Calculations on titanium aluminum oxide (Ti3Al2O) in P4132, #213 with r²SCAN, quasi-harmonic to first order yield a r²SCAN orientation-averaged coefficient of linear thermal expansion at room temperature of 8.8 10⁻⁶/K, a mean linear CTE (300–1000 K, r2SCAN) of 10.1 10⁻⁶/K, an average Grüneisen parameter at room temperature (r2SCAN) of 1.57 and a r2SCAN thermal pressure coefficient at room temperature of 4.06 MPa/K.